DFT results

Crystal, Space group, Functional, Remark, E_f [eV per atom], lab value
PdCrCl6, C2, r2SCAN+U+rVV10, -, -1.0, -
SrNi2P2, I4/mmm, DFT (r2SCAN), -, -0.9, -
BeZr, Cmcm, DFT-PBE, -, -0.1, -
barium tellurite (BaTeO3), R3m, r2SCAN+rVV10, -, -2.1, -
Nb2O8SnV, Imm2, LAK, doubtful: it includes the strain energy of another functional's geometry, -2.6, -
F7RbVZr, Cmcm, r2SCAN+U, -, -3.6, -
PdSeCl, P42/mmc, r2SCAN+rVV10, -, -0.6, -
monoclinic MnS4Sb2, -, r2SCAN+rVV10, -, -0.5, -
Cs3Ni2O5, Cm, r2SCAN+U, -, -1.1, -
AuNaTe, Cmcm, DFT (r2SCAN), -, -0.6, -
tellurium dioxide (TeO2), P2_1/c, hybrid DFT (HSE06), -, -0.9, TeO2 (P41212): formation enthalpy -77.58 kcal/mol (291 K)
BiInTe3, C2/m, r2SCAN+rVV10, -, -0.3, -